Computed values

| crystal | space group | case | method | remark | formation energy with Fermi level in mid gap [eV] |
|---|---|---|---|---|---|
| BaNiO2 (barium nickel oxide) | Cmcm | C at the O position, in the growth environment that most promotes this defect | r2SCAN with HSE06 band edges | further charges may be stable | 4.46 |
| orthorhombic AgTaS<sub>3</sub> | Cmcm, No. 63 | substitutional Sr on the Ag site, at the defect's most favorable μ limit | r2SCAN with HSE06 band edges | - | 1.32 |
| cubic K<sub>3</sub>Sb | Fm-3m, No. 225 | substitutional Se on the Sb site, at the defect's most favorable μ limit | r2SCAN+rVV10 with HSE06 band edges | - | 0.21 |
| AgGaP2Se6 | P-31c | Cl on Se's site, in the growth that favours it most | r2SCAN+rVV10 with HSE06 band edges | further charges may be stable | 0.84 |
| MnAlSi | I4mm | Si vacancy, in the growth that favours it most | r2SCAN with HSE06 band edges | further charges may be stable | 2.34 |
| orthorhombic MgCd<sub>2</sub>ZnO<sub>4</sub> | Imma, No. 74 | substitutional Ho on the Cd site, defect at 4d (0.25, 0.25, 0.75), synthesis conditions under which it forms most readily | r2SCAN with HSE06 band edges | further charges may be stable | -0.74 |
| monoclinic Y<sub>2</sub>(CN<sub>2</sub>)<sub>3</sub> | C2/m, No. 12 | substitutional Hf on the Y site, in equilibrium with the host's decomposition products | r2SCAN with HSE06 band edges | further charges may be stable | 1.44 |
| beta-ZnP2 | P21/c | P vacancy, site 4e at 0.38 0.57 0.72, in the growth that favours it most | r2SCAN with HSE06 band edges | - | 2.15 |